First-principles data

Calculations on Pd5Sn (R32) with HSE06 hybrid DFT yield a lowest optical-branch frequency at the BZ center (negative for an imaginary mode) of 65.87 cm⁻¹.